Calculated properties

BaZn₂ (C2/m, monoclinic) was studied in r2SCAN, where its reflectance (450 nm) equals 48 %, its reflectance (550 nm) equals 52 %, its reflectance (633 nm) equals 58 % and its reflectance (650 nm) equals 59 %.
Nb3Au2 (I4/mmm) was studied in r2SCAN, where its reflectance (450 nm) equals 52 %, its reflectance (550 nm) equals 60 %, its reflectance (633 nm) equals 65 % and its reflectance (650 nm) equals 66 %.
IrZn6 (Cmmm) was studied in r2SCAN, where its reflectance (450 nm) equals 46 %, its reflectance (550 nm) equals 45 %, its reflectance (633 nm) equals 47 % and its reflectance (650 nm) equals 49 %.
Within r2SCAN, Pr₂Pd₂Pb (P4/mbm, tetragonal) is found to have a reflectance (450 nm) of 54 %, a reflectance (550 nm) of 45 %, a reflectance (633 nm) of 48 % and a reflectance (650 nm) of 48 %.
Within r2SCAN, Ba₂RhPtIn₆ (Immm, orthorhombic) is found to have a reflectance (450 nm) of 56 %, a reflectance (550 nm) of 59 %, a reflectance (633 nm) of 58 % and a reflectance (650 nm) of 58 %.
Within r2SCAN, Pd₄AgP (C2/c, monoclinic) is found to have a reflectance (450 nm) of 48 %, a reflectance (550 nm) of 51 %, a reflectance (633 nm) of 53 % and a reflectance (650 nm) of 53 %.
Within r2SCAN, Hf₅TaN₆ (C2/m, monoclinic) is found to have a reflectance (450 nm) of 81 %, a reflectance (550 nm) of 88 %, a reflectance (633 nm) of 90 % and a reflectance (650 nm) of 91 %.
Within r2SCAN+rVV10, Ba₂Ni₂Ga (R-3m, rhombohedral) is found to have a reflectance (450 nm) of 47 %, a reflectance (550 nm) of 47 %, a reflectance (633 nm) of 46 % and a reflectance (650 nm) of 45 %.
Within r2SCAN+rVV10, Mg2In2Bi3 (P-1) is found to have a reflectance (450 nm) of 62 %, a reflectance (550 nm) of 65 %, a reflectance (633 nm) of 64 % and a reflectance (650 nm) of 65 %.
Within r2SCAN, Y5S6 (C2/m) is found to have a reflectance (450 nm) of 6 %, a reflectance (550 nm) of 10 %, a reflectance (633 nm) of 52 % and a reflectance (650 nm) of 57 %.
Within r2SCAN, Pd₄Ga₃Si (R3, rhombohedral) is found to have a reflectance (450 nm) of 52 %, a reflectance (550 nm) of 60 %, a reflectance (633 nm) of 57 % and a reflectance (650 nm) of 56 %.
Within r2SCAN, LaTaN₂ (R-3m, rhombohedral) is found to have a reflectance (450 nm) of 29 %, a reflectance (550 nm) of 70 %, a reflectance (633 nm) of 78 % and a reflectance (650 nm) of 78 %.
NbV₃W₄ (P4/mmm, tetragonal) was studied in r2SCAN, where its reflectance (450 nm) equals 57 %, its reflectance (550 nm) equals 56 %, its reflectance (633 nm) equals 58 % and its reflectance (650 nm) equals 58 %.
Within r2SCAN, Nb2Rh9Cu (P4/mmm) is found to have a reflectance (450 nm) of 66 %, a reflectance (550 nm) of 66 %, a reflectance (633 nm) of 67 % and a reflectance (650 nm) of 67 %.
Within r2SCAN, SrCa3Pt (Cmmm) is found to have a reflectance (450 nm) of 44 %, a reflectance (550 nm) of 62 %, a reflectance (633 nm) of 65 % and a reflectance (650 nm) of 65 %.
YNiSi (I4₁md, tetragonal) was studied in r2SCAN, where its reflectance (450 nm) equals 40 %, its reflectance (550 nm) equals 60 %, its reflectance (633 nm) equals 62 % and its reflectance (650 nm) equals 62 %.
Within r2SCAN, Ca₂Pd₄AgSb₃ (P-4m2, tetragonal) is found to have a reflectance (450 nm) of 38 %, a reflectance (550 nm) of 48 %, a reflectance (633 nm) of 55 % and a reflectance (650 nm) of 56 %.
Within r2SCAN, Sr₂Rh₃Ge (R-3m, rhombohedral) is found to have a reflectance (450 nm) of 51 %, a reflectance (550 nm) of 59 %, a reflectance (633 nm) of 58 % and a reflectance (650 nm) of 58 %.
Within r2SCAN, La₂Ni₃AgSi₄ (P-4m2, tetragonal) is found to have a reflectance (450 nm) of 45 %, a reflectance (550 nm) of 44 %, a reflectance (633 nm) of 47 % and a reflectance (650 nm) of 48 %.
ScZrAs₂ (R-3m, rhombohedral) was studied in r2SCAN, where its reflectance (450 nm) equals 39 %, its reflectance (550 nm) equals 38 %, its reflectance (633 nm) equals 35 % and its reflectance (650 nm) equals 34 %.
Sr₂InBi₄ (P-4m2, tetragonal) was studied in r2SCAN+rVV10, where its reflectance (450 nm) equals 47 %, its reflectance (550 nm) equals 36 %, its reflectance (633 nm) equals 30 % and its reflectance (650 nm) equals 32 %.
Ca2CuIn3 (Pmm2) was studied in r2SCAN, where its reflectance (450 nm) equals 50 %, its reflectance (550 nm) equals 56 %, its reflectance (633 nm) equals 66 % and its reflectance (650 nm) equals 69 %.
Within r2SCAN+rVV10, Ba2In3Bi2 (C2/m) is found to have a reflectance (450 nm) of 52 %, a reflectance (550 nm) of 48 %, a reflectance (633 nm) of 48 % and a reflectance (650 nm) of 49 %.
CuInTiS₃ (Cmcm, orthorhombic) was studied in r2SCAN, where its reflectance (450 nm) equals 35 %, its reflectance (550 nm) equals 43 %, its reflectance (633 nm) equals 47 % and its reflectance (650 nm) equals 47 %.
Within r2SCAN, TbPt₂Si₂ (I4/mmm, tetragonal) is found to have a reflectance (450 nm) of 42 %, a reflectance (550 nm) of 50 %, a reflectance (633 nm) of 52 % and a reflectance (650 nm) of 54 %.
CuAg₂Zn₈ (C2/m, monoclinic) was studied in r2SCAN, where its reflectance (450 nm) equals 75 %, its reflectance (550 nm) equals 77 %, its reflectance (633 nm) equals 78 % and its reflectance (650 nm) equals 79 %.
Within r2SCAN, Sr2RhCu3Ge4 (P-4m2) is found to have a reflectance (450 nm) of 41 %, a reflectance (550 nm) of 59 %, a reflectance (633 nm) of 67 % and a reflectance (650 nm) of 68 %.
Within r2SCAN, Ti₂W₂Rh (I4/mmm, tetragonal) is found to have a reflectance (450 nm) of 56 %, a reflectance (550 nm) of 60 %, a reflectance (633 nm) of 61 % and a reflectance (650 nm) of 61 %.
LaPtSi₃ (I4mm, tetragonal) was studied in r2SCAN, where its reflectance (450 nm) equals 53 %, its reflectance (550 nm) equals 53 %, its reflectance (633 nm) equals 52 % and its reflectance (650 nm) equals 52 %.
Within r2SCAN, BaSrCa2Rh (P4/mmm) is found to have a reflectance (450 nm) of 43 %, a reflectance (550 nm) of 53 %, a reflectance (633 nm) of 50 % and a reflectance (650 nm) of 51 %.
Within r2SCAN, Ta2Rh3Ir3 (Pmmm) is found to have a reflectance (450 nm) of 59 %, a reflectance (550 nm) of 61 %, a reflectance (633 nm) of 55 % and a reflectance (650 nm) of 54 %.
Sr2Pt4CuAs3 (P-4m2) was studied in r2SCAN, where its reflectance (450 nm) equals 46 %, its reflectance (550 nm) equals 47 %, its reflectance (633 nm) equals 48 % and its reflectance (650 nm) equals 47 %.